First-principles data

According to PET-OMat-S (machine-learned potential), Co4Fe4Pd3PtNi4 (C2/m) has a unit cell volume (Z = 2) of 397.1 Å³ and a volume per atom of 12.41 Å³. According to r2SCAN, the cesium chromium oxide Cs2Cr2O7 (P-1, triclinic) has a unit cell volume (Z = 2) of 444.0 Å³. According to LAK, cubic tin telluride has a unit cell volume (8 atoms) of 279.8 Å³. At the r2SCAN level, the strontium actinium chromium oxide SrAcCrO4 (I4mm, tetragonal) shows a unit cell volume (Z = 2) of 193.5 Å³. At the SevenNet-0 (machine-learned potential) level, CdNbIr2 intermetallic (P4/mmm, tetragonal) shows a unit cell volume of 66.46 Å³, a number of formula units Z of 1 and a volume per atom of 16.62 Å³. According to PBEsol, titanium monoselenide (P-6m2, hexagonal) has a unit cell volume (2 atoms) of 32.99 Å³. According to PET-OMAD-S (machine-learned potential), the strontium magnesium antimonide SrMg2Sb2 (P-3m1, trigonal) has a unit cell volume (5 atoms) of 147.6 Å³. According to r2SCAN+SOC, the zirconium vanadium boride ZrVB4 (Immm, orthorhombic) has a unit cell volume (Z = 2) of 109.4 Å³.